Simulation summary

- Y2MgPt4Al3 [P-4m2]: r2SCAN meta-GGA modulus of rigidity 36.1 GPa, Young's modulus E 99.1 GPa, Poisson ratio 0.37, ρ 9.53 g/cm^3, B 131 GPa, universal anisotropy index (5G_V/G_R + K_V/K_R − 6) 0.92
- YMnFeGe2 [I-4m2]: r2SCAN meta-GGA modulus of rigidity 64.8 GPa, Young's modulus E 159 GPa, Poisson ratio 0.23, ρ 6.66 g/cm^3, B 96.4 GPa, universal anisotropy index (5G_V/G_R + K_V/K_R − 6) 0.11
- As2SeS2 [R-3m]: r²SCAN+rVV10 modulus of rigidity 25.7 GPa, Young's modulus E 63.8 GPa, Poisson ratio 0.24, ρ 4.57 g/cm^3, B 34.0 GPa, universal anisotropy index (5G_V/G_R + K_V/K_R − 6) 2.0
- Ti3RuPd2 [P4/mmm]: r2SCAN meta-GGA modulus of rigidity 61.3 GPa, Young's modulus E 165 GPa, Poisson ratio 0.34, ρ 8.26 g/cm^3, B 176 GPa, universal anisotropy index (5G_V/G_R + K_V/K_R − 6) 0.05
- Sc2InC MAX phase: DFT (PBEsol) modulus of rigidity 57 GPa, Young's modulus E 141 GPa
- BaTm63 [Fm-3m]: DFT (PBEsol) modulus of rigidity 29 GPa, Young's modulus E 72 GPa
- CoSnSb [F-43m]: r2SCAN meta-GGA modulus of rigidity 27.0 GPa, Young's modulus E 74.6 GPa, Poisson ratio 0.38, ρ 8.40 g/cm^3, B 105 GPa, universal anisotropy index (5G_V/G_R + K_V/K_R − 6) 2.0
- KCuThS3 [Cmcm]: r2SCAN meta-GGA modulus of rigidity 17.3 GPa, Young's modulus E 44.7 GPa, Poisson ratio 0.29, ρ 4.75 g/cm^3, B 30.2 GPa, universal anisotropy index (5G_V/G_R + K_V/K_R − 6) 6.9
- Ca3Rh4Sn2 [C2/m]: r2SCAN meta-GGA modulus of rigidity 28.3 GPa, Young's modulus E 75.6 GPa, Poisson ratio 0.34, ρ 6.48 g/cm^3, B 70.9 GPa, universal anisotropy index (5G_V/G_R + K_V/K_R − 6) 0.70
- Zr3NiPt2Ga2Al [Amm2]: r2SCAN meta-GGA modulus of rigidity 78.5 GPa, Young's modulus E 203 GPa, Poisson ratio 0.29, ρ 9.65 g/cm^3, B 163 GPa, universal anisotropy index (5G_V/G_R + K_V/K_R − 6) 0.37
- Zr5Si3 [I4/mcm]: r2SCAN meta-GGA modulus of rigidity 80.2 GPa, Young's modulus E 200 GPa, Poisson ratio 0.25, ρ 5.87 g/cm^3, B 129 GPa, universal anisotropy index (5G_V/G_R + K_V/K_R − 6) 0.28 [measured: Zr5Si3 (P63/mcm): Young's modulus 220 GPa, density 6.04 g/cm³ (X-ray)]
- CaMnNiP2 [I-4m2]: r2SCAN meta-GGA modulus of rigidity 61.6 GPa, Young's modulus E 148 GPa, Poisson ratio 0.20, ρ 4.70 g/cm^3, B 80.8 GPa, universal anisotropy index (5G_V/G_R + K_V/K_R − 6) 0.53
- Ba6IrN [C2/m]: r²SCAN+rVV10 modulus of rigidity 8.3 GPa, Young's modulus E 20.9 GPa, Poisson ratio 0.26, ρ 4.89 g/cm^3, B 13.5 GPa, universal anisotropy index (5G_V/G_R + K_V/K_R − 6) 2.2
- PdAg2F [P-6m2]: r2SCAN meta-GGA modulus of rigidity 28.8 GPa, Young's modulus E 79.9 GPa, Poisson ratio 0.39, ρ 9.65 g/cm^3, B 116 GPa, universal anisotropy index (5G_V/G_R + K_V/K_R − 6) 1.3
- FrTaB2O6 [Pmn2_1]: r2SCAN meta-GGA modulus of rigidity 34.2 GPa, Young's modulus E 92.6 GPa, Poisson ratio 0.35, ρ 5.86 g/cm^3, B 95.4 GPa, universal anisotropy index (5G_V/G_R + K_V/K_R − 6) 6.7
- RbNb6Se8 [P-3]: r²SCAN+rVV10 modulus of rigidity 55 GPa, Young's modulus E 137 GPa